First-principles data

DFT-PBEsol gives LiNbO3-type OsLiO3 a cell volume V (hexagonal axes) of 292.0 Å³ and a number of formula units Z of 6. r²SCAN+rVV10 gives La4As2O4S5 [P1, #1] a cell volume V (15 atoms) of 303.4 Å³ and a volume per atom of 20.23 Å³. DFT-PBE gives ZrHf3N4 [Pm-3m, #221] a cell volume V of 94.71 Å³ and a number of formula units Z of 1. rev-vdW-DF2 predicts that VTi3O6 [R3, #146] has a cell volume V (hexagonal axes, 30 atoms) of 308.6 Å³.